DFT results

Compound	Space group	experiment	Method	Phonon contribution to the entropy (T = 50 K) [J/(mol K)]	Phonon contribution to the entropy (T = 100 K) [J/(mol K)]	Phonon contribution to the entropy (T = 200 K) [J/(mol K)]	Phonon contribution to the entropy (T = 298 K) [J/(mol K)]	Phonon contribution to the entropy (T = 600 K) [J/(mol K)]	Phonon contribution to the entropy (T = 1000 K) [J/(mol K)]
MnSe2O5	No. 15	-	r²SCAN+U	22.4	62.4	135.2	192.8	312.8	409.6
Ba2SrTe3	P-3m1	-	r²SCAN+rVV10	55.8	134.4	231.0	289.2	393.0	469.2
Co2O(PO4)	No. 15	-	r²SCAN+U	5.6	28.8	84.0	133.6	244.8	339.2
RhBO3	No. 167	-	r2SCAN	1.5	9.0	33.5	58.5	121.0	177.5
In4S3	Pnnm	-	r²SCAN+rVV10	52.5	118.3	214.9	279.3	397.6	485.8
Na2Ca3Al2F14	No. 199	-	r2SCAN	29	118	309	468	796	1056
Ba3Ta2O7	No. 139	-	r2SCAN	25	88	205	298	486	635
RhAsTe	P213	-	r2SCAN	6.0	26.7	65.4	92.4	143.1	180.9
Li2B3O4F3	P212121	-	r2SCAN	16	47	110	172	320	455
BaSr5Te6	C2/m	-	r²SCAN+rVV10	98	248	438	554	761	913
CdGa4As4S	R3m	-	r2SCAN	43	117	244	333	501	626
Na2Se2O7	No. 2	-	r2SCAN	28	81	179	255	416	548
CaCl2-type calcium bromide (CaBr2)	-	standard entropy 130 J/(mol K) (single crystal, 298 K)	r²SCAN+rVV10	25.5	57.9	102.6	130.8	182.4	220.2
CaMn2As2	P-3m1	-	r2SCAN	14.0	53.5	120.5	166.5	251.0	314.0
NZP-type BaZr4(PO4)6	-	-	r2SCAN	60	178	420	623	1092	1498
TiNiSi-type LaPtSn	-	-	r2SCAN	24.6	61.2	108.0	136.8	188.4	226.5
LaRuSi2	No. 11	-	r2SCAN	8.4	32.0	78.0	112.0	178.0	228.0
CoB2O4	C2/c	-	r²SCAN+U	2.1	11.9	41.3	73.5	158.2	236.6
InSbS4	No. 74	-	r2SCAN	19.2	57.0	127.8	180.0	279.6	355.2
RbNb2PS10	No. 7	-	r2SCAN	62	143	290	402	626	799
BiFePtO6	No. 163	-	r²SCAN+U	10.8	43.2	114.3	176.4	312.3	422.1
ErBi2O4I	No. 123	-	r2SCAN	32.0	85.6	171.2	236.0	364.0	463.2
Ba2ZnAs2	No. 72	-	r²SCAN+rVV10	34.5	90.5	167.0	214.5	300.5	364.0
Ba3Mg2Cu2P4	P-3m1	-	r2SCAN	42	129	273	372	557	695
Zn5In2S8	I-4m2	-	r2SCAN	54	154	332	460	710	897
Ba2CaGa2As4	No. 12	-	r²SCAN+rVV10	48.6	137.7	268.2	351.9	505.8	620.1
C8H7BrO	No. 9	-	r²SCAN+rVV10	36	78	148	204	354	508
Ba7Ag(BO3)6	No. 2	-	r2SCAN	90	253	528	739	1184	1558
Ba2Mg2P3	No. 12	-	r²SCAN+rVV10	23.8	74.2	161.0	222.6	339.5	427.7
K2AuAsS4	No. 11	-	r²SCAN+rVV10	55.2	126.4	228.8	299.2	432.8	532.8
ThB2O5	No. 15	-	r2SCAN	12.8	43.2	99.2	144.8	247.2	336.8
Ba(OH)2·H2O	No. 26	-	r²SCAN+rVV10	13.6	41.6	93.6	135.2	226.4	304.8